Ta<sub>2</sub>SiS<sub>2</sub>, 2D form, 2L, θ = 180°, S atop S by DFT (r2SCAN) => density of states within about 0.2 eV of the Fermi level 0.315 states/eV per atom
KGe<sub>5</sub>As<sub>5</sub>P<sub>2</sub> (space group C2/m) by r²SCAN+rVV10 => formation energy -0.16 eV per atom
SrAs2O6 (space group P-31m) by DFT (PBE) => density 4.76 g/cm³, energy above competing phases -83 meV/atom, cohesive energy 4.67 eV/atom
AcBiBr (space group Cmcm) by vdW-DF3-opt2 => formation energy -1.34 eV per atom
caesium silver bismuth chloride double perovskite, Si<sub>Bi</sub>, sublattice concentration 1/4 by DFT (PBE) => lattice constant a 10.86 Å, mean distance from the doped site to its 6 nearest neighbours 2.286 Å, change in volume per atom -2.247 %
PtIrSi<sub>2</sub> (space group Pmn2<sub>1</sub>) by PET-OMat-S (machine-learned potential) => volume 14.9 Å³ per atom
Sn<sub>4</sub>ZnRu (space group I4/mcm) by DFT (r2SCAN) => volume 20.9 Å³ per atom
GdNa<sub>3</sub>Br<sub>6</sub> (space group P2<sub>1</sub>/c) by r²SCAN+rVV10 (remark: the magnetic order is undecided) => largest atomic moment 6.97 μB, magnetisation 0.28 T, lead of parallel spins over the best other order 0.0 meV per magnetic atom
InSb<sub>2</sub>S<sub>4</sub>Cl (space group C2/m) by r²SCAN+rVV10 => density-of-states mass of the electrons 1.00 mₑ, electron mass in the lightest direction 0.19 mₑ, electron mass in the heaviest direction 2.18 mₑ, electrons' distance to the next band at their edge 0.29 eV, density-of-states mass of the holes 2.04 mₑ, hole mass in the lightest direction 0.93 mₑ
FeZn<sub>2</sub>HgS<sub>4</sub> (space group P-4m2) by DFT (r2SCAN) => magnetic moment 0.00 μB per atom
Pb<sub>3</sub>GeO<sub>8</sub> (space group Immm) by DFT (PBEsol) => mean distance from Ge to its 6 nearest neighbours 1.948 Å
RbSbS2 (space group R-3m) by DFT (r2SCAN) => density 4.08 g/cm³, energy above competing phases 104 meV/atom, cohesive energy 3.06 eV/atom
C<sub>2</sub>HN<sub>3</sub> (space group Cc) by DFT (r2SCAN) => largest coupling of a longitudinal thickness vibration 6.0 %, largest longitudinal piezoelectric strain coefficient 3.0 pC/N, largest longitudinal piezoelectric stress coefficient 1.56 C/m², largest longitudinal piezoelectric voltage coefficient 44.4 mV m/N, hydrostatic piezoelectric coefficient 1.9 pC/N, largest piezoelectric shear coefficient 5.1 pC/N
RhLa<sub>2</sub>O<sub>2</sub> (space group I4/mmm) by DFT (r2SCAN) => volume 20.3 Å³ per atom
RbGd2AsS2 (space group P63/mmc, #194) by DFT (PBE) => largest atomic moment 6.89 μB, magnetisation 0.00 T, lead of parallel spins over the best other order -4.2 meV per magnetic atom
CuGd<sub>2</sub>Sb<sub>2</sub> (space group P6<sub>3</sub>/mmc) by DFT (r2SCAN) => computed band gap 0.00 eV